Computed values

YNbSi in I4/mmm was studied in r2SCAN, where its energy above the convex hull equals 39 meV per atom, its cohesive energy per atom equals 5.75 eV/atom, its density of states at the Fermi energy equals 0.63 per eV per atom, its γ_band equals 4.44 mJ/(mol K²) and its calculated density equals 5.61 g/cm³.
Within r²SCAN+rVV10, Cl8H2Rb in C2/m, No. 12 is found to have an energy above the convex hull of 60 meV per atom, a cohesive energy per atom of 2.15 eV/atom, a density of states at the Fermi energy of 0.04 per eV per atom, a γ_band of 1.1 mJ/(mol K²) and a calculated density of 2.19 g/cm³.
Within r2SCAN, C3Sn3V4Zr2 in C2/c, No. 15 is found to have an energy above the convex hull of 72 meV per atom, a cohesive energy per atom of 5.74 eV/atom, a density of states at the Fermi energy of 0.56 per eV per atom, a γ_band of 15.7 mJ/(mol K²), a calculated density of 7.16 g/cm³ and a heat of formation with spin-orbit effects included of -0.516 eV/atom.
As4GeZn2 in Pnma, No. 62 was studied in r2SCAN, where its 50 K vibrational entropy equals 29.4 J/(mol K), its 100 K vibrational entropy equals 86.8 J/(mol K), its 200 K vibrational entropy equals 180.6 J/(mol K), its 298 K vibrational entropy equals 243.6 J/(mol K), its 600 K vibrational entropy equals 361.9 J/(mol K) and its 1000 K vibrational entropy equals 450.1 J/(mol K).
Within PBEsol+DMFT, Co2Ga3Ni in P4/mmm, No. 123 is found to have an electronic specific heat coefficient of 9.342 mJ/(mol K²).
Au2PdSn in F-43m, No. 216 was studied in r2SCAN, where its energy above the convex hull equals 103 meV per atom, its cohesive energy per atom equals 3.70 eV/atom, its density of states at the Fermi energy equals 0.39 per eV per atom, its γ_band equals 3.68 mJ/(mol K²), its calculated density equals 14.3 g/cm³ and its heat of formation with spin-orbit effects included equals -0.143 eV/atom.
Within r2SCAN, Cr2Li3PaSe6 in C2/m, No. 12 is found to have an energy above the convex hull of 18 meV per atom, a cohesive energy per atom of 4.03 eV/atom, a density of states at the Fermi energy of 0.27 per eV per atom, a γ_band of 7.7 mJ/(mol K²), a calculated density of 5.59 g/cm³ and a heat of formation with spin-orbit effects included of -1.264 eV/atom.
Within PBEsol+DMFT, Co3FeGa6Ru2 in C2/m, No. 12 is found to have an electronic specific heat coefficient of 20.40 mJ/(mol K²).
Within r2SCAN, Zr3Ni2Pd2Sb4 in Pm is found to have an energy above the convex hull of 108 meV per atom, a cohesive energy per atom of 4.74 eV/atom, a density of states at the Fermi energy of 0.29 per eV per atom, a γ_band of 7.5 mJ/(mol K²), a calculated density of 8.22 g/cm³ and a heat of formation with spin-orbit effects included of -0.670 eV/atom.
Within r2SCAN, BaGa2MgRu in P4/mmm, No. 123 is found to have an energy above the convex hull of 0.0 meV per atom, a cohesive energy per atom of 3.58 eV/atom, a density of states at the Fermi energy of 0.28 per eV per atom, a γ_band of 3.35 mJ/(mol K²) and a calculated density of 5.61 g/cm³.
Cu7GaSi2 in I4/mmm, No. 139 was studied in r2SCAN, where its energy above the convex hull equals 75 meV per atom, its cohesive energy per atom equals 3.95 eV/atom, its density of states at the Fermi energy equals 0.27 per eV per atom, its γ_band equals 6.4 mJ/(mol K²) and its calculated density equals 7.23 g/cm³.
rhombohedral perovskite CuLaO3 (-1.5% (10-10) biaxial strain, out-of-plane dimension fixed) was studied in PBEsol+DMFT, where its electronic specific heat coefficient equals 3.475 mJ/(mol K²).